Fe2IrCu [P4/mmm] by r2SCAN meta-GGA -> unit cell volume 51.48 Å³, number of formula units Z 1
hcp palladium [P6_3/mmc] by DFT (PBE) -> unit cell volume (2 atoms) 30.76 Å³
Ce2Ho3Pa3O16 [P-4m2] by HSE06 hybrid DFT -> unit cell volume 306.0 Å³, number of atoms in the cell 24
ScKF4 [P4/mmm] by r2SCAN meta-GGA -> unit cell volume 80.64 Å³, number of atoms in the cell 6
Cu2HgSiTe2Se2 [C2] by HSE06 hybrid DFT -> unit cell volume 406.7 Å³, number of atoms in the cell 16, volume per atom 25.42 Å³
Ag3AuCl4 [I4/mmm] by DFT (PBE) -> unit cell volume 356.5 Å³, number of formula units Z 2
Zn2InPN4 [Pc] by r2SCAN+rVV10 -> unit cell volume 183.7 Å³, number of atoms in the cell 16
GeSi2O6 [C2] by r2SCAN meta-GGA -> unit cell volume 232.4 Å³, number of atoms in the cell 18
Cs3K2RbS6 [Imm2] by r2SCAN meta-GGA -> unit cell volume (Z = 2) 945.2 Å³, volume per atom 39.39 Å³
Sr2CaAg9 [R-3m] by r2SCAN meta-GGA -> unit cell volume (hexagonal axes) 801.4 Å³, number of formula units Z 3
HfTaZnGa4Ge [Pmm2] by r2SCAN meta-GGA -> unit cell volume 128.5 Å³, number of atoms in the cell 8
K3AuSeS [R3c] by PET-OMAD-S (machine-learned potential) -> unit cell volume (hexagonal axes) 1168 Å³, number of formula units Z 6
Na4TiO4 (sodium orthotitanate) [P-1] by DFT (PBE) -> unit cell volume (18 atoms) 260.8 Å³
Bi3SbS2Te4 [Cm] by r2SCAN+D3(BJ) -> unit cell volume 626.1 Å³, number of formula units Z 2
HCl3 [P21/m] by rev-vdW-DF2 -> unit cell volume (Z = 2) 186.3 Å³
Sr2YVO6 [C2/m] by r2SCAN meta-GGA -> unit cell volume 264.0 Å³, number of formula units Z 2